Computed values

Formula, Symmetry, Method, Phonon energy below which half of the resistivity at 77 K lies [meV]
Ho3Rh9Sn3Si2, P-62m, DFT (r2SCAN), 9.1
tetragonal Mo5Si3, I4/mcm, DFT (r2SCAN), 20